| Formula | Space group | Theory | Remark | K_0 [GPa] |
|---|---|---|---|---|
| ThGeTe | I4/mmm | r²SCAN+rVV10 | - | 82 |
| MnAuO3 | P21/m | r²SCAN+U | - | 86 |
| C3H5ClCu2N4S | C2/c | r²SCAN+rVV10 | - | 30 |
| VCaSb2 | R3m | MACE-MPA-0 (machine-learned potential) | doubtful: it relaxed to a cell whose proportions differ from the given one's by over 8% | 47 |
| Pt5Y4Ca | P4/mmm | r²SCAN | - | 104 |
| Nb4O5 | P42/nmc | r²SCAN | - | 247 |
| Bi2ZrCa | R-3m | r²SCAN+rVV10 | - | 55 |
| AuNi2Ta2 | P4/mbm | EAM (force field) | - | 217 |
| In2Ir4Nb3Sb3 | P-43m | r²SCAN+rVV10 | - | 178 |
| Ir7Ti | Fm-3m | r²SCAN | - | 348 |
| AlNiCoTi | F-43m | r²SCAN | - | 175 |
| RhW5Ta6 | Immm | r²SCAN | - | 258 |